Calculated properties

## ScIrCoGa in F-43m
PBEsol+DMFT results
linear specific heat coefficient γ: 2.156 mJ/(mol K²)

## Ir2GeSi in P21/m
r2SCAN meta-GGA results
energy above hull (E$_{hull}$): 18 meV/atom
E$_{coh}$ per atom: 6.23 eV/atom
electronic DOS g(E$_F$): 0.51 per eV per atom
band-structure Sommerfeld coefficient γ$_{band}$: 4.80 mJ/(mol K²)
density ρ: 13.5 g/cm3
SOC-corrected formation energy: -0.511 eV/atom

## hexagonal Cs$_3$In$_2$Br$_9$ in #194
r²SCAN+rVV10 results
vibrational entropy S$_{vib}$ at T = 50 K: 172 J/(mol K)
vibrational entropy S$_{vib}$ at T = 100 K: 353 J/(mol K)
vibrational entropy S$_{vib}$ at T = 200 K: 573 J/(mol K)
vibrational entropy S$_{vib}$ at T = 298 K: 708 J/(mol K)
vibrational entropy S$_{vib}$ at T = 600 K: 949 J/(mol K)
vibrational entropy S$_{vib}$ at T = 1000 K: 1127 J/(mol K)

## tetragonal Ag$_2$InBSe$_4$ in #82
r²SCAN, harmonic results
r2SCAN ratio of the top to the bottom of the first phonon gap (1 if gapless): 2.1
zero-point energy E$_{ZP}$ from r2SCAN phonons: 32.7 meV/atom
harmonic vibrational entropy at 298 K from r2SCAN: 309.6 J/(mol K)